First-principles data

Crystal & Symmetry & Theory & Remark & Result \\
\hline
PtTiGe$_{2}$ & Pmc2$_{1}$, no. 26 & PET-OMat-S (machine-learned potential) & doubtful: it relaxed to a cell whose proportions differ from the given one's by over 8% & conventional cell volume 136.6 Å³; number of atoms in the cell 8 \\
Mg3Zn2SSe4 & C2 & PET-MAD-S 1.6 (machine-learned potential) & - & conventional cell volume 482.1 Å³; number of formula units Z 2; volume per atom 24.10 Å³ \\
CdNa$_{6}$S$_{4}$ & P6$_{3}$mc, no. 186 & DFT-PBEsol & - & conventional cell volume 495.4 Å³; number of atoms in the cell 22 \\
MoAu5 & P-3m1 & EAM (force field) & - & conventional cell volume 103.7 Å³; number of formula units Z 1 \\
Mg4RhPd2Au & R-3m & DFT-PBEsol & - & conventional cell volume (hexagonal axes) 375.3 Å³; number of formula units Z 3; volume per atom 15.64 Å³ \\
InCuNiMg & F$\bar{4}$3m, no. 216 & DFT (r2SCAN) & - & conventional cell volume (Z = 4) 238.7 Å³ \\
CaZnAlSbO6 & P42/n & DFT (r2SCAN) & - & conventional cell volume (40 atoms) 416.4 Å³ \\
Pt$_{3}$Mo & R$\bar{3}$m, no. 166 & MACE-MPA-0 (machine-learned potential) & - & conventional cell volume (hexagonal axes) 187.0 Å³; number of atoms in the cell 12 \\
PtSn$_{2}$Hf$_{2}$Se$_{10}$ & Cm, no. 8 & r²SCAN+rVV10 & - & conventional cell volume (Z = 2) 755.6 Å³ \\
Rb2Al2As2O & C2/m & DFT (r2SCAN) & - & conventional cell volume 338.7 Å³; number of atoms in the cell 14 \\
Nb$_{3}$ZrSi$_{4}$ & Pm, no. 6 & DFT-PBE & - & conventional cell volume 128.3 Å³; number of atoms in the cell 8 \\
TiHfN & P2/m, no. 10 & DFT (r2SCAN) & - & conventional cell volume 83.61 Å³; number of formula units Z 2; volume per atom 13.93 Å³ \\
ordered K$_{0.5}$Li$_{0.5}$TaS$_{3}$ & Cmmm, no. 65 & MACE-MPA-0 (machine-learned potential) & - & conventional cell volume (20 atoms) 435.6 Å³ \\
InAl$_{3}$Ga$_{4}$As$_{6}$Sb$_{2}$ & Cm, no. 8 & DFT-PBEsol & - & conventional cell volume 797.1 Å³; number of formula units Z 2 \\
NbCo$_{4}$Te$_{4}$ & I4/m, no. 87 & DFT (r2SCAN) & - & conventional cell volume (Z = 2) 374.0 Å³ \\
K3Zn2F7 & I4/mmm & PET-MAD-S 1.6 (machine-learned potential) & - & conventional cell volume 345.5 Å³; number of formula units Z 2 \\
ordered CdSn$_{0.5}$Ge$_{0.5}$As$_{2}$ & Ama2, no. 40 & DFT (r2SCAN) & - & conventional cell volume (32 atoms) 871.8 Å³; volume per atom 27.24 Å³ \\
ScCuSrSe$_{3}$ & Cmcm, no. 63 & DFT (r2SCAN) & - & conventional cell volume (24 atoms) 545.8 Å³ \\
Sr2HfNbO6 & Fm-3m & DFT (r2SCAN) & - & conventional cell volume 542.0 Å³; number of atoms in the cell 40 \\
Ga$_{3}$InAs$_{2}$Sb$_{2}$ & Amm2, no. 38 & hybrid DFT (HSE06) & - & conventional cell volume 434.9 Å³; number of formula units Z 2 \\
SnLaBa & I4/mmm, no. 139 & DFT (r2SCAN) & - & conventional cell volume 484.9 Å³; number of formula units Z 4; volume per atom 40.41 Å³ \\
TcTi$_{3}$C$_{2}$As$_{2}$ & P3m1, no. 156 & DFT-PBEsol & - & conventional cell volume 102.3 Å³; number of atoms in the cell 8; volume per atom 12.79 Å³ \\
AgLaSi & P$\bar{6}$m2, no. 187 & DFT (r2SCAN) & - & conventional cell volume (3 atoms) 71.40 Å³ \\
CO$_{2}$ phase III & - & MACE-MPA-0+D3(BJ) (machine-learned potential) & - & conventional cell volume (Z = 4) 202.0 Å³; volume per atom 16.84 Å³ \\